Crystal	Space group	Method	Result
holmium stannate pyrochlore	-	r2SCANh	unit-cell volume 1102 Å³; number of atoms in the cell 88
LaHO2	P21/m	MACE-MPA-0 (machine-learned potential)	unit-cell volume (Z = 2) 109.9 Å³